crystal	space group	method	result
La<sub>4</sub>N<sub>3</sub>S	R-3m, rhombohedral	r2SCAN	energy above the ground-state hull 0.0 meV per atom; cohesion energy 5.91 eV atom⁻¹; DOS at the Fermi level 0.19 per eV per atom; bare Sommerfeld coefficient 3.52 mJ/(mol K²); theoretical density 6.46 g/cm³
La<sub>2</sub>GaSi<sub>2</sub>	Immm, orthorhombic	r2SCAN	energy above the ground-state hull 134 meV per atom; cohesion energy 4.68 eV atom⁻¹; DOS at the Fermi level 0.62 per eV per atom; bare Sommerfeld coefficient 7.35 mJ/(mol K²); theoretical density 5.65 g/cm³
CaCdF<sub>4</sub>	P4/mmm, tetragonal	PBEsol	α<sub>V</sub>/3 (300 K) 17.96 ×10⁻⁶ K⁻¹; mode-averaged Grüneisen parameter at T = 300 K 1.897; heat capacity C<sub>p</sub> at 300 K 137.16 J/(mol K); S at 298.15 K 152.70 J/(mol K)
TiCu<sub>2</sub>P	I4<sub>1</sub>/amd, tetragonal	r2SCAN	50 K vibrational entropy 5.6 J/(mol K); 100 K vibrational entropy 27.2 J/(mol K); 200 K vibrational entropy 73.2 J/(mol K); 298 K vibrational entropy 107.2 J/(mol K); 600 K vibrational entropy 173.2 J/(mol K); 1000 K vibrational entropy 223.6 J/(mol K)